DFT results

crystal	space group	case	method	remark	result
scheelite-type potassium pertechnetate	-	V_{O} defect	r²SCAN with HSE06 band edges	further charges may be stable	unpaired-spin count for q = +2 0.00; unpaired-spin count for q = +1 1; unpaired-spin count for q = 0 0.00
TiFe6Ga	Cmmm, No. 65	-	DFT-r2SCAN	-	interband imaginary permittivity ε″ at 0.5 eV 71; interband imaginary permittivity ε″ at 0.75 eV 66; interband imaginary permittivity ε″ at 1 eV 46; interband imaginary permittivity ε″ at 1.25 eV 29; interband imaginary permittivity ε″ at 1.5 eV 23; interband imaginary permittivity ε″ at 2 eV 19